DFT results

Compound & Space group & Theory & Remark & Net magnetic moment [μB/formula unit] \\
\hline
CuBO$_2$ & I-42d & DFT-HSE06 & - & 0.00 \\
ScZnSi (scandium zinc silicide) & Pnma & DFT-r2SCAN & - & 0.00 \\
Co-Ni-Pt compound Co$_{21}$NiPt$_2$ & Immm & DFT-PBEsol & another spin order may be lower & 35.64 \\
PtSc$_2$N$_2$ (platinum scandium nitride) & I4/mmm & DFT-r2SCAN & - & 0.00 \\
Rh2GeBi & P21/c & DFT-r2SCAN & - & 0.00 \\
NaScGaF$_7$ (sodium scandium gallium fluoride) & C2 & DFT-r2SCAN & - & 0.00 \\
HgGa2SiSb4 & I-42m & DFT-r2SCAN & - & 0.00 \\
YAgSe2 & P212121 & r2SCAN+rVV10 & - & 0.00 \\
Sr$_2$TiRuO$_6$ (strontium titanium ruthenium oxide) & I4/m & DFT-PBEsol & - & 1.97 \\
LiCa$_6$Mg$_4$ScS$_{12}$ & C2 & r2SCAN+rVV10 & - & 0.00 \\
UHfZr2N4 & R3m & DFT-r2SCAN & the magnetic order is undecided & 2.04 \\
KNO & Imm2 & r2SCAN+rVV10 & - & 0.00 \\
Pu-Zn-Ga compound Pu$_2$Zn$_3$Ga & R-3m & DFT-r2SCAN & another spin order may be lower & 11.22 \\
MnFeGe (manganese iron germanide) & Pmmn & DFT-r2SCAN & other calculations of this phase find no net moment & 5.48 \\
As$_2$O$_3$ & Pnma & r2SCAN+D4 & - & 0.00 \\
Ag24RuSb7O32 & C2 & DFT-r2SCAN & the magnetic order is undecided & 3.00 \\
Ca-Pd-Zn compound CaPd$_2$Zn & I4/mmm & DFT-r2SCAN & - & 0.00 \\
Fe-Pt-Pd compound FePt$_2$Pd$_6$ & C2/m & DFT-HSE06 & another spin order may be lower & 6.63 \\
Mn$_6$GaSnC$_2$ (manganese gallium tin carbide) & P4/mmm & rSCAN & other calculations of this phase find no net moment & 16.26 \\
CrAm$_2$TaO$_6$ (chromium americium tantalum oxide) & C2/m & r2SCAN+U & - & 11.0 \\
RhCoAs (rhodium cobalt arsenide) & Pnma & WC & - & 0.38 \\
Al-Co compound Al$_4$Co$_5$ & I4/mmm & DFT-r2SCAN & - & 6.64 \\
BaCaTe4 & P4/nbm & DFT-r2SCAN & - & 0.00 \\
MoO3 & P63 & HSEsol & - & 0.00 \\